Calculated properties

Crystal & Space group & Functional & Result \\
\hline
NaZn$_{4}$N$_{3}$ (sodium zinc nitride) & P$\bar{3}$m1 & r2SCAN & density 5.60 g/cm³; cohesive energy 2.73 eV/atom; states at Fermi level 0.004 per eV per atom \\
Ta8Ni8GeSi7 & Pm & r2SCAN & density 11.09 g/cm³; energy above competing phases 218 meV/atom; cohesive energy 6.19 eV/atom; states at Fermi level 0.52 per eV per atom \\
ilmenite-type manganese metastannate & R$\bar{3}$ & r2SCAN+U & density 6.08 g/cm³; energy above competing phases 1 meV/atom \\
Cs$_{2}$Au$_{2}$SeS & Amm2 & r2SCAN & density 6.02 g/cm³; energy above competing phases 1 meV/atom; cohesive energy 3.18 eV/atom \\